First-principles data

| Formula | Space group | Method | Result |
|---|---|---|---|
| monoclinic Au2La2Y3 | C2/m | r²SCAN | volume of the conventional unit cell (14 atoms) 417.2 Å³ |
| trigonal GeSnTe4 | P-3m1 | rev-vdW-DF2 | cell volume V 177.6 Å³; number of formula units Z 1 |